Calculated properties

formula & space group & case & theory & result \\
\hline
BaAu2In2 & I4/mmm & - & r²SCAN+SOC & DOS near E_F (about ±0.2 eV) 0.567 states/eV per atom \\
TiGe2SiO8 & No. 65 & - & r²SCAN & electron effective mass 1.44 m₀ \\
Cd2Ge2AsP3 & No. 5 & 600 K & r²SCAN & median phonon mean free path for heat conduction 140 nm; median speed of heat-carrying phonons 2.6 km/s; median τ of heat-carrying phonons 47 ps \\
Li2PtGa & F-43m & - & r²SCAN & maximum phonon wavenumber 445 1/cm; mean vibrational frequency 239 1/cm; Debye temperature from the mean phonon frequency 459 K; widest gap in the phonon density of states 121 1/cm; zero-point energy 44.5 meV atom⁻¹; specific heat capacity at constant volume c_V (T = 298 K) 0.313 J g⁻¹ K⁻¹ \\
TlPd2Sc2 & No. 65 & - & r²SCAN & bulk modulus B_0 90 GPa \\
SiO2(001) [P4_12_12]/rhombohedral InSe(0001) interface & - & - & r²SCAN+rVV10 & interfacial work of separation 0.64 J m⁻²; minimum interfacial distance 2.09 angstrom; dipole potential step across the interface 2.40 eV \\
Al2CO & No. 122 & - & WC & calculated electronic band gap 1.81 eV \\
PbH2F6 & C2/c & - & r²SCAN+rVV10 & number of electrons in occupied 6s states per Pb atom 0.8; occupied Pb 6s band center relative to the valence band maximum -6.03 eV; number of electrons in occupied 6p states per Pb atom 0.7; occupied Pb 6p band center relative to the valence band maximum -2.84 eV; number of electrons in occupied 1s states per H atom 0.3; occupied H 1s band center relative to the valence band maximum -5.05 eV \\
Li3RhF6 & R-3 & - & r²SCAN & K/μ 2.60; speed of longitudinal sound waves 4.79 km/s; transverse elastic wave velocity v_t 2.41 km/s; Debye-averaged speed of sound 2.71 km/s; characteristic Debye temperature Θ 368 K; theoretical minimum κ_L 1.1 W m-1 K-1 \\
OsPaCsO6 & No. 74 & - & r²SCAN & number of electrons in occupied 5p states per Cs atom 5.9; Cs 5p-band center vs. E_F (occupied states) -7.94 eV; number of electrons in occupied 6d states per Pa atom 1.6; Pa 6d-band center vs. E_F (occupied states) -4.29 eV; number of electrons in occupied 5f states per Pa atom 1.5; Pa 5f-band center vs. E_F (occupied states) -2.91 eV \\
(1 0 0) Rh3NbTa2 surface & No. 51 & - & RPA, on RPBE's structures & CO adsorption energy (RPA) -1.92 eV \\
In2BaTe4 & No. 97 & - & r²SCAN+rVV10 and r²SCAN & conduction-band Fröhlich electron–phonon coupling constant 0.677; electron polaron binding energy 12 meV; polaron effective mass m*_p (electron) 0.28 m₀; Fröhlich coupling constant α for holes 1.02; h⁺ polaron binding energy 17 meV; polaron mass for holes 0.46 m₀ \\
AuV6Sb & No. 200 & - & r²SCAN & volume-normalized absorption cross section of a small nanosphere in water (400–700 nm) 11 μm²/μm³; volume-normalized absorption cross section of a small nanosphere in water (700–1350 nm) 3.3 μm²/μm³ \\
Ti2MoSb & P4/mmm & - & r²SCAN & saturation magnetisation μ_0M_s 0.050 T; degree of spin polarisation at the Fermi energy -19 % \\
hexagonal MnCsF3 & No. 194 & - & r²SCAN+U & calculated density 4.79 g/cm3; E_hull (compound itself excluded from the hull) -17 meV atom⁻¹ \\
InTi & No. 123 & - & GGA-PBEsol & lowest optical-branch frequency at the BZ center (negative for an imaginary mode) 171.8 1/cm \\